First-principles data

- Ba2AuHfSe5 (space group Cmc21, No. 36): r2SCAN+rVV10 unit cell volume 1006 Å³, number of atoms in the cell 36
- ScTaSe2Te2 (space group P-6m2, No. 187): PBE+D3(BJ) unit cell volume (Z = 1) 148.8 Å³, volume per atom 24.80 Å³
- Tl2NiPdF6 (space group P4/mmm): r2SCAN+U unit cell volume (10 atoms) 148.3 Å³
- SnBr3 (space group C2/m, No. 12): rVV10 unit cell volume 616.2 Å³, number of formula units Z 4, volume per atom 38.51 Å³
- CoS (space group P63/m): DFT-r2SCAN unit cell volume 223.3 Å³, number of formula units Z 6
- Cd7Cu (space group Cmmm): DFT-HSE06 unit cell volume 338.6 Å³, number of atoms in the cell 16, volume per atom 21.17 Å³
- Pb3ZrSn2O9 (space group P4/mmm): DFT (LDA) unit cell volume 201.8 Å³, number of atoms in the cell 15, volume per atom 13.45 Å³
- RbLiZnSe2 (space group I-4m2, No. 119): PET-OMAD-S+D3(BJ) (machine-learned potential) unit cell volume 219.8 Å³, number of formula units Z 2
- CdHgS2 (space group Cm): DFT-PBEsol unit cell volume 402.2 Å³, number of atoms in the cell 16
- NbAs (space group P63mc, No. 186): PET-MAD-S 1.6 (machine-learned potential) (remark: doubtful: it relaxed to a cell whose proportions differ from the given one's by over 8%) unit cell volume 87.64 Å³, number of atoms in the cell 4
- Th2AlBi (space group Fm-3m, No. 225): DFT-r2SCAN unit cell volume (Z = 4) 461.0 Å³, volume per atom 28.81 Å³
- As4SeO (space group Pc, No. 7): r2SCAN+D3(BJ) unit cell volume 243.9 Å³, number of formula units Z 2
- CaBi3O6 (space group R-3): DFT-r2SCAN unit cell volume (hexagonal axes, Z = 6) 963.0 Å³, volume per atom 16.05 Å³
- ScCu2AlO4 (space group P-3m1, No. 164): SevenNet-l3i5+D3(BJ) (machine-learned potential) unit cell volume (8 atoms) 90.54 Å³
- HfTi2O6 (space group I4/mmm): DFT (LDA) unit cell volume 169.5 Å³, number of atoms in the cell 18
- Mg14W14N28H (space group P-6, No. 174): DFT-r2SCAN unit cell volume 546.6 Å³, number of formula units Z 1